- HfNbMn (space group I4mm): DFT (r2SCAN) unit cell volume (6 atoms) 99.06 Å³
- Au1 Br1 Cl2 K1 (space group C2/m): r²SCAN+rVV10 unit cell volume (Z = 4) 574.6 Å³
- Ti2Mo2C3 (space group C2/m): DFT (r2SCAN) cell volume V 158.5 Å³, number of atoms in the cell 14
- Mg1 O6 Pb2 Te1 (space group R3): r²SCANh unit cell volume (hexagonal axes) 381.3 Å³, number of atoms in the cell 30
- B1 Ta2 (space group I4/mcm): DFT (r2SCAN) unit cell volume 163.0 Å³, number of atoms in the cell 12
- O1 Rb2 (space group I41/amd): DFT (PBEsol) cell volume V (Z = 4) 331.6 Å³
- Fe1 Mn1 Ni5 Pt1 (space group Immm): DFT (PBE) unit-cell volume (Z = 4) 383.0 Å³
- Bi1 Nb1 O6 Pb2 (space group C2/m): DFT (r2SCAN) unit cell volume 300.8 Å³, number of formula units Z 2
- Ca1 Mo1 O3 (space group I4/mcm): PET-MAD-S 1.6 (machine-learned potential) conventional cell volume 236.6 Å³, number of atoms in the cell 20
- AgRu2 (space group P63/mmc): HSEsol unit cell volume (6 atoms) 86.19 Å³
- Be1 P2 Sr2 (space group Cmc21): DFT (r2SCAN) unit cell volume 495.8 Å³, number of formula units Z 4, volume per atom 24.79 Å³
- Ni3 Ru1 (space group I4/mmm): DFT (r2SCAN) volume of the unit cell (8 atoms) 89.66 Å³